{"formula": "Na2CoO3", "sg": "Cmc2_1, orthorhombic", "xc": "r2SCAN+U", "lead of parallel spins over the best other order [meV per magnetic atom]": -222.7}
{"formula": "Mn2NbSn", "sg": "Fm-3m, cubic", "xc": "r2SCAN meta-GGA", "lead of parallel spins over the best other order [meV per magnetic atom]": 116}
{"formula": "cobalt(IV) fluoride", "sg": "Fdd2, orthorhombic", "xc": "r2SCAN+U", "lead of parallel spins over the best other order [meV per magnetic atom]": -6}
{"formula": "FeScSbO6", "sg": "P312", "xc": "DFT (PBE)", "lead of parallel spins over the best other order [meV per magnetic atom]": 2}